DFT results

ZrVO₄ (#88) / r2SCAN + spin-orbit coupling / spin magnetisation: 0.18 T